DFT results

Crystal & Space group & Case & Method & Result \\
\hline
L12 titanium trialuminide & Pm-3m, no. 221 & - & SevenNet-0 (machine-learned potential) & lowest zone-center optical phonon frequency (negative if imaginary) 177.2 cm⁻¹ \\
Pb₂HgCl₄ & C2/m, no. 12 & constrained to the HgPb₂Br₄ lattice & r2SCAN & lowest zone-center optical phonon frequency (negative if imaginary) 11.82 cm⁻¹ \\
ZnYAgCa & P4mm, no. 99 & - & PET-OMat-S (machine-learned potential) & lowest zone-center optical phonon frequency (negative if imaginary) 91.57 cm⁻¹ \\
MgSr₂BaSi₂O₈ & P-3m1, no. 164 & constrained to the BaCa₂MgSi₂O₈ lattice & rigid-ion Morse (force field) & lowest zone-center optical phonon frequency (negative if imaginary) 25.83 cm⁻¹ \\
CsCaCO3F & P-6m2 & - & PBEsol & lowest zone-center optical phonon frequency (negative if imaginary) -107.6 cm⁻¹; mean clamped-ion dielectric constant 2.703; orientationally averaged refractive index in the long-wavelength limit 1.644; ne − no -0.119 \\
VSc₃O₄Br₄ & Fmm2, no. 42 & - & r2SCAN+D3(BJ) & lowest zone-center optical phonon frequency (negative if imaginary) 49.35 cm⁻¹ \\
Cd₂Ba & Fd-3m, no. 227 & - & SevenNet-0 (machine-learned potential) & lowest zone-center optical phonon frequency (negative if imaginary) 44.55 cm⁻¹ \\
Pt₅Co₄ & I4/mmm, no. 139 & - & r2SCAN & lowest zone-center optical phonon frequency (negative if imaginary) 57.50 cm⁻¹ \\